Computed values

GeAsP (space group P1, No. 1) was studied in r²SCAN+rVV10, where its unit cell volume equals 133.9 Å³ and its number of atoms in the cell equals 6. Within DFT (PBEsol), CoNiRu₆ (space group Cmmm, No. 65) is found to have a unit cell volume (Z = 2) of 210.2 Å³. ordered CsCaBr₂.₅Cl₀.₅ (space group Amm2, No. 38) was studied in DFT (PBEsol), where its unit cell volume (20 atoms) equals 693.1 Å³. Within r²SCAN+U, AlVO₃ (space group P1̄, No. 2) is found to have a unit cell volume of 103.7 Å³ and a number of atoms in the cell of 10. Within DFT (r2SCAN), LaNiGe₂ (space group Cmmm, No. 65) is found to have a unit cell volume of 311.2 Å³, a number of atoms in the cell of 16 and a volume per atom of 19.45 Å³. CaPt₃P₂F₂ (space group Pc, No. 7) was studied in DFT (r2SCAN), where its unit cell volume (Z = 4) equals 501.1 Å³. Within DFT (r2SCAN), Hf₄NiRh (space group F4̄3m, No. 216) is found to have a unit cell volume (96 atoms) of 1784 Å³. TiNb₆In (space group Amm2, No. 38) was studied in DFT (PBEsol), where its unit cell volume (Z = 2) equals 283.7 Å³. YCo₂ (space group I4₁/amd, No. 141) was studied in DFT (r2SCAN), where its unit cell volume equals 208.6 Å³, its number of atoms in the cell equals 12 and its volume per atom equals 17.38 Å³. Na₅H₂₉I₂O₂₄ (space group P1̄, No. 2) was studied in r²SCAN+rVV10, where its unit cell volume (Z = 1) equals 564.6 Å³ and its volume per atom equals 9.410 Å³. Pt2Au4Ge (space group I4/mmm) was studied in DFT (r2SCAN), where its unit cell volume equals 232.3 Å³, its number of atoms in the cell equals 14 and its volume per atom equals 16.59 Å³. Within DFT (r2SCAN), Y₂Ni₄Ge₃P (space group P4mm, No. 99) is found to have a unit cell volume of 153.9 Å³ and a number of atoms in the cell of 10. Ta₂Se (space group P4/nmm, No. 129) was studied in DFT-LDA, where its unit cell volume (6 atoms) equals 107.4 Å³ and its volume per atom equals 17.90 Å³. Mg₂CdPr (space group Fm3̄m, No. 225) was studied in MACE-MPA-0 (machine-learned potential), where its unit cell volume equals 385.5 Å³ and its number of formula units Z equals 4. Within MACE-MPA-0 (machine-learned potential), CrWN₂ (space group Cm, No. 8) is found to have a unit cell volume of 73.66 Å³ and a number of formula units Z of 2. Within DFT (r2SCAN), La3Zr3In2C2 (space group P-4m2) is found to have a unit cell volume (Z = 1) of 233.9 Å³. Within DFT (PBEsol), Y₂CuAl (space group P4/mmm, No. 123) is found to have a unit cell volume (Z = 1) of 85.75 Å³. Within DFT (r2SCAN), Mg₃ReH₇ (space group P6₃/mmc, No. 194) is found to have a unit cell volume (Z = 2) of 212.5 Å³ and a volume per atom of 9.660 Å³. Within r²SCAN+rVV10, SrLaAuS₃ (space group P2₁/m, No. 11) is found to have a unit cell volume of 299.3 Å³ and a number of formula units Z of 2. HfZrTiN₃ (space group P3m1, No. 156) was studied in DFT (PBEsol), where its unit cell volume (6 atoms) equals 65.07 Å³ and its volume per atom equals 10.84 Å³. Sc2Hf2C3 (space group C2/m) was studied in DFT (r2SCAN), where its unit cell volume (14 atoms) equals 204.0 Å³ and its volume per atom equals 14.57 Å³. VPd₉Sn₂ (space group P4/mmm, No. 123) was studied in DFT (r2SCAN), where its unit cell volume (Z = 1) equals 186.5 Å³. La4Ni8AgAuSb6 (space group I-42m) was studied in SevenNet-0 (machine-learned potential), where its unit cell volume equals 800.4 Å³, its number of atoms in the cell equals 40 and its volume per atom equals 20.01 Å³. Within DFT (PBEsol), MnCo2Bi3S6 (space group C2/m) is found to have a unit cell volume of 469.3 Å³ and a number of atoms in the cell of 24. ordered Cs₀.₅K₀.₅TlSe₂ (space group I422, No. 97) was studied in DFT (r2SCAN), where its unit cell volume equals 520.6 Å³ and its number of atoms in the cell equals 16. Within revPBE+D3, Ba₃Ta₂Se₉ (space group P2₁/c, No. 14) is found to have a unit cell volume of 1532 Å³ and a number of atoms in the cell of 56. Within DFT (PBEsol), AuCuSn₂ (space group Imm2, No. 44) is found to have a unit cell volume of 655.9 Å³ and a number of atoms in the cell of 32. Within DFT (r2SCAN), Zr2Hg3Ge2Te2 (space group I4/mmm) is found to have a unit cell volume (Z = 2) of 441.9 Å³ and a volume per atom of 24.55 Å³. Within DFT-LDA, CdAl₂Te₄ (space group P4̄2m, No. 111) is found to have a unit cell volume (Z = 1) of 214.4 Å³. PbSnHfZrO6 (space group F-43m) was studied in DFT (PBEsol), where its unit cell volume (40 atoms) equals 559.0 Å³. Within PET-OMAD-S (machine-learned potential), HfIrAu2 (space group P4/mmm) is found to have a unit cell volume of 66.16 Å³ and a number of formula units Z of 1. Within hybrid DFT (HSE06), K₂V₃O₈ (space group P2₁2₁2, No. 18) is found to have a unit cell volume (Z = 2) of 435.5 Å³.